| compound | space group | theory | result |
|---|---|---|---|
| CaMnTiP₃O₁₂ | Cc | r²SCAN+U | electrons per atom (filled shells, O 2p) 5.1; band centre from the valence band top (filled shells, O 2p) -3.98 eV |
| Ga₂La₃Si₂ | C2/m | r2SCAN | electrons per atom (filled shells, Ga 4p) 2.1; band centre from the Fermi level (filled shells, Ga 4p) -2.68 eV; electrons per atom (filled shells, Si 3p) 2.8; band centre from the Fermi level (filled shells, Si 3p) -2.57 eV |
| Ti2Rh5Al | Pbam | r2SCAN | electrons per atom (filled shells, Ti 3d) 2.7; band centre from the Fermi level (filled shells, Ti 3d) -2.65 eV; electrons per atom (filled shells, Rh 4d) 8.3; band centre from the Fermi level (filled shells, Rh 4d) -2.86 eV; electrons per atom (filled shells, Al 3p) 2.3; band centre from the Fermi level (filled shells, Al 3p) -3.48 eV |
| Au₂PtNi | R3m | r2SCAN | electrons per atom (filled shells, Ni 3d) 8.7; band centre from the Fermi level (filled shells, Ni 3d) -2.26 eV; electrons per atom (filled shells, Pt 5d) 9.0; band centre from the Fermi level (filled shells, Pt 5d) -3.33 eV; electrons per atom (filled shells, Au 5d) 9.7; band centre from the Fermi level (filled shells, Au 5d) -4.54 eV |
| W₂AlNiO₈ | P1 | r²SCAN+U | electrons per atom (filled shells, Ni 3d) 8.2; band centre from the valence band top (filled shells, Ni 3d) -3.89 eV; electrons per atom (filled shells, Al 3p) 0.6; band centre from the valence band top (filled shells, Al 3p) -6.57 eV; electrons per atom (filled shells, W 5d) 3.1; band centre from the valence band top (filled shells, W 5d) -5.90 eV |
| Ag3Ni3TeO8 | C2/m | r²SCAN+U | electrons per atom (filled shells, Ag 4d) 9.7; band centre from the Fermi level (filled shells, Ag 4d) -3.23 eV; electrons per atom (filled shells, Ni 3d) 8.2; band centre from the Fermi level (filled shells, Ni 3d) -3.16 eV; electrons per atom (filled shells, Te 5s) 0.7; band centre from the Fermi level (filled shells, Te 5s) -10.74 eV |
| Pt₄La₂B | P2₁/m | r2SCAN | electrons per atom (filled shells, B 2p) 2.4; band centre from the Fermi level (filled shells, B 2p) -4.52 eV |
| Fe₆CrGe | Pm3̄ | r2SCAN | electrons per atom (filled shells, Ge 4p) 3.3; band centre from the Fermi level (filled shells, Ge 4p) -4.61 eV |
| PaCoBiO₅ | C2/c | r²SCAN+U | electrons per atom (filled shells, Bi 6s) 1.8; band centre from the valence band top (filled shells, Bi 6s) -8.84 eV; electrons per atom (filled shells, Bi 6p) 1.2; band centre from the valence band top (filled shells, Bi 6p) -3.95 eV; electrons per atom (filled shells, Co 3d) 7.2; band centre from the valence band top (filled shells, Co 3d) -2.55 eV |
| Fe₂YBaO₅ | P4/mmm | r²SCAN+U | electrons per atom (filled shells, Ba 5p) 5.9; band centre from the valence band top (filled shells, Ba 5p) -12.83 eV; electrons per atom (filled shells, Y 4d) 1.2; band centre from the valence band top (filled shells, Y 4d) -4.73 eV; electrons per atom (filled shells, Fe 3d) 5.9; band centre from the valence band top (filled shells, Fe 3d) -6.03 eV |
| TiCu₃F₈ | P1 | r²SCAN+U | electrons per atom (filled shells, Cu 3d) 9.6; band centre from the valence band top (filled shells, Cu 3d) -2.17 eV; electrons per atom (filled shells, Ti 3d) 1.7; band centre from the valence band top (filled shells, Ti 3d) -6.58 eV; electrons per atom (filled shells, F 2p) 5.6; band centre from the valence band top (filled shells, F 2p) -5.54 eV |
| NiMoAs₂ | P6₃/mmc | r2SCAN | electrons per atom (filled shells, Mo 4d) 5.4; band centre from the Fermi level (filled shells, Mo 4d) -3.08 eV; electrons per atom (filled shells, Ni 3d) 8.8; band centre from the Fermi level (filled shells, Ni 3d) -2.69 eV; electrons per atom (filled shells, As 4s) 1.6; band centre from the Fermi level (filled shells, As 4s) -12.24 eV |
| RhMg₄Ca | Pmma | r2SCAN | electrons per atom (filled shells, Rh 4d) 9.1; band centre from the Fermi level (filled shells, Rh 4d) -2.14 eV |
| YPt2GaGe | P4/nmm | r2SCAN | electrons per atom (filled shells, Ga 4p) 2.3; band centre from the Fermi level (filled shells, Ga 4p) -3.56 eV; electrons per atom (filled shells, Ge 4s) 1.4; band centre from the Fermi level (filled shells, Ge 4s) -9.77 eV; electrons per atom (filled shells, Ge 4p) 2.9; band centre from the Fermi level (filled shells, Ge 4p) -4.27 eV |
| ZnAu₆Ca | P4/mmm | r2SCAN | electrons per atom (filled shells, Au 5d) 9.8; band centre from the Fermi level (filled shells, Au 5d) -4.61 eV; electrons per atom (filled shells, Zn 3d) 10; band centre from the Fermi level (filled shells, Zn 3d) -7.71 eV |
| Zn2SiO4 | I-42d | r2SCAN | electrons per atom (filled shells, Zn 3d) 9.9; band centre from the valence band top (filled shells, Zn 3d) -3.99 eV; electrons per atom (filled shells, Si 3p) 0.9; band centre from the valence band top (filled shells, Si 3p) -4.32 eV; electrons per atom (filled shells, O 2p) 5.3; band centre from the valence band top (filled shells, O 2p) -2.83 eV |
| SrTiO3 | P63/mmc | r2SCAN | electrons per atom (filled shells, Ti 3d) 2.0; band centre from the valence band top (filled shells, Ti 3d) -3.51 eV; electrons per atom (filled shells, O 2p) 5.1; band centre from the valence band top (filled shells, O 2p) -2.39 eV |
| Cs2KBr3 | P-3m1 | r²SCAN+rVV10 | electrons per atom (filled shells, Cs 5p) 6.0; band centre from the valence band top (filled shells, Cs 5p) -6.32 eV; electrons per atom (filled shells, K 3p) 6.0; band centre from the valence band top (filled shells, K 3p) -11.47 eV; electrons per atom (filled shells, Br 4p) 5.8; band centre from the valence band top (filled shells, Br 4p) -0.37 eV |
| PdCuTl₂F₆ | I4/mmm | r²SCAN+U | electrons per atom (filled shells, Pd 4d) 8.3; band centre from the valence band top (filled shells, Pd 4d) -1.86 eV; electrons per atom (filled shells, F 2p) 5.6; band centre from the valence band top (filled shells, F 2p) -3.69 eV |
| Ga₂MnI₂Cl₆ | C2/m | r²SCAN+U+rVV10 | electrons per atom (filled shells, Mn 3d) 5.2; band centre from the valence band top (filled shells, Mn 3d) -3.34 eV; electrons per atom (filled shells, Ga 4s) 0.9; band centre from the valence band top (filled shells, Ga 4s) -8.02 eV; electrons per atom (filled shells, Ga 4p) 1.6; electrons per atom (filled shells, I 5p) 5.2 |
| Sc3NiIr2 | P4/mmm | r2SCAN | electrons per atom (filled shells, Sc 3d) 1.9; band centre from the Fermi level (filled shells, Sc 3d) -2.74 eV; electrons per atom (filled shells, Ni 3d) 8.9; band centre from the Fermi level (filled shells, Ni 3d) -2.05 eV; electrons per atom (filled shells, Ir 5d) 8.1; band centre from the Fermi level (filled shells, Ir 5d) -3.11 eV |
| Al2TiBr8 | Pnnm | r²SCAN+U+rVV10 | electrons per atom (filled shells, Al 3p) 1.6; electrons per atom (filled shells, Ti 3d) 2.6; band centre from the valence band top (filled shells, Ti 3d) -1.00 eV; electrons per atom (filled shells, Br 4p) 5.4; band centre from the valence band top (filled shells, Br 4p) -3.22 eV |
| CuCsIF | P3m1 | r²SCAN+rVV10 | electrons per atom (filled shells, F 2p) 5.8; band centre from the valence band top (filled shells, F 2p) -4.26 eV |
| Mo₅Ge₃C | P6₃/mcm | r2SCAN | electrons per atom (filled shells, Mo 4d) 5.3; band centre from the Fermi level (filled shells, Mo 4d) -3.13 eV; electrons per atom (filled shells, Ge 4s) 1.2; band centre from the Fermi level (filled shells, Ge 4s) -10.08 eV; electrons per atom (filled shells, Ge 4p) 2.7; band centre from the Fermi level (filled shells, Ge 4p) -4.37 eV |
| delta-LaB₃O₆ | - | r2SCAN | electrons per atom (filled shells, La 5d) 1.0; band centre from the valence band top (filled shells, La 5d) -2.69 eV; electrons per atom (filled shells, La 4f) 0.2; band centre from the valence band top (filled shells, La 4f) -1.74 eV; electrons per atom (filled shells, B 2p) 1.1; band centre from the valence band top (filled shells, B 2p) -5.74 eV |
| ZrRu2 | P63/mmc | r2SCAN | electrons per atom (filled shells, Zr 4d) 2.9; band centre from the Fermi level (filled shells, Zr 4d) -2.42 eV; electrons per atom (filled shells, Ru 4d) 7.2; band centre from the Fermi level (filled shells, Ru 4d) -2.92 eV |
| L12 PtFe₃ | Pm3̄m | r2SCAN | electrons per atom (filled shells, Fe 3d) 6.6; band centre from the Fermi level (filled shells, Fe 3d) -3.00 eV; electrons per atom (filled shells, Pt 5d) 9.1; band centre from the Fermi level (filled shells, Pt 5d) -4.03 eV |
| SnNiZr | P6₃mc | r2SCAN | electrons per atom (filled shells, Sn 5p) 3.2; band centre from the Fermi level (filled shells, Sn 5p) -3.22 eV |
| La5Pd5Zn2 | C2/m | r2SCAN | electrons per atom (filled shells, La 5d) 2.2; band centre from the Fermi level (filled shells, La 5d) -2.12 eV; electrons per atom (filled shells, La 4f) 0.2; band centre from the Fermi level (filled shells, La 4f) -2.09 eV; electrons per atom (filled shells, Pd 4d) 9.3; band centre from the Fermi level (filled shells, Pd 4d) -3.31 eV |
| PtIrCaSi₂ | I4̄m2 | r2SCAN | electrons per atom (filled shells, Ir 5d) 8.2; band centre from the Fermi level (filled shells, Ir 5d) -3.78 eV; electrons per atom (filled shells, Pt 5d) 9.0; band centre from the Fermi level (filled shells, Pt 5d) -4.94 eV; electrons per atom (filled shells, Si 3p) 3.1; band centre from the Fermi level (filled shells, Si 3p) -4.52 eV |
| Ag₅Sr₆ | Immm | r2SCAN | electrons per atom (filled shells, Ag 4d) 9.9; band centre from the Fermi level (filled shells, Ag 4d) -4.98 eV |
| IrBaB | Cmce | r2SCAN | electrons per atom (filled shells, Ba 5p) 6.0; band centre from the Fermi level (filled shells, Ba 5p) -13.91 eV; electrons per atom (filled shells, Ir 5d) 8.1; band centre from the Fermi level (filled shells, Ir 5d) -2.94 eV; electrons per atom (filled shells, B 2p) 2.6; band centre from the Fermi level (filled shells, B 2p) -3.31 eV |